Computed values

We ran r²SCAN on Bi4Sr3BaO12 (P1) and found that its energy offset between the first and second valence bands is 0.02 eV.
When AlTiZrHf (I-4m2) is calculated with r²SCAN, the NN Hf–Ti separation is 2.94 Å and the NN Zr–Al separation is 2.94 Å.
When Zn2HgMgS4 (R3m) is calculated with r²SCAN+rVV10, the orientationally averaged effective hole mass (harmonic average) is 0.493 mₑ.
When NbCa6O8(100) surface (Fm-3m) (top layer Ca2NbO4, then O, from the bulk band edges) is calculated with r²SCAN, the surface electron affinity χ is 2.3 eV.
When FeV4 (C2/m) is calculated with r²SCAN, the calculated density is 6.80 g/cc.
We ran BEEF-vdW on Zn3Ca2SrBa6 (Cmm2) and found that its V/N is 44 A^3/atom.
We ran r²SCAN on Cu2AuAl (I4/mmm) and found that its L* (CIELAB colour) is 82, its a* coordinate in CIELAB color space is 6, its color parameter b* is 4 and its colour coordinate C* (CIELAB) is 7.
We ran r²SCAN shifted to the HSE06 gap on AlBaLiF6 (P21/c) and found that its n(0) is 1.44, its optical permittivity ε_opt is 2.09, its index of refraction at 589 nm is 1.45, its static electronic birefringence is 0.010, its refractive-index anisotropy at 589 nm is 0.010 and its Abbe no. is 110.
When the Zr_{i} defect in ordered Hf0.75Zr0.25O2 (P-1) (in the growth limit that most favours this defect) is calculated with r²SCAN with HSE06 band edges (remark: further charges may be stable), the defect formation energy at the valence band maximum (q = -2) is 15.21 eV.
We ran r²SCAN+U on Ba4Mn3O10B (Amm2) (T = 300 K) and found that its 50% quantile of the κ_L-weighted phonon frequency distribution is 185 cm⁻¹ and its 90% quantile of the κ_L-weighted phonon frequency distribution is 405 cm⁻¹.
We ran r²SCAN+rVV10 on a-As16Se71Sn13 (remark: a learned potential made the glass; this method failed its lab check; its conductivities tend to be low) and found that its k_AF (T = 100 K) is 0.132 W/(m K), its k_AF (T = 150 K) is 0.140 W/(m K), its k_AF (T = 200 K) is 0.143 W/(m K), its k_AF (T = 250 K) is 0.145 W/(m K), its k_AF (T = 400 K) is 0.147 W/(m K) and its k_AF (T = 500 K) is 0.147 W/(m K).
We ran r²SCAN on Zr3Cu2AuAl3 (P-62m) and found that its average interband contribution to Im(ε) in the 800–2500 nm range is 37.
When MgAs2O6 (P-31m) is calculated with r²SCAN, the shear elastic modulus is 90.9 GPa, the elastic modulus (E) is 227 GPa, the lateral contraction ratio ν is 0.25, the calculated density is 5.00 g/cc, the bulk modulus is 140 GPa and the universal anisotropy is 0.81.
When hexagonal lanthanum tribromide(21-30) surface (top layer 2 Br, then Br and La, from the bulk band edges) is calculated with HSE06, the surface electron affinity χ is 3.2 eV.
When GaNiLa(11-20) surface (P63/mmc) (film thickness 6.4 Å) is calculated with r²SCAN, the mean nearest-neighbour distance is 2.598 Å, the slab thickness between the outermost nuclei is 4.310 Å and the minimum interatomic distance is 2.328 Å.
We ran r²SCAN on Hf3Ru (Immm) and found that its plasma energy ħω_p is 3.89 eV, its rms Fermi velocity ⟨v_F²⟩^(1/2) is 3.64 ×10⁵ m/s, its ρ_0λ product is 13.4 ×10⁻¹⁶ Ω m², its plasma frequency along the direction where it is lowest is 3.53 eV, its ω_p,max is 4.37 eV and its figure of merit ρλ along the optimal transport axis is 10.3 ×10⁻¹⁶ Ω m².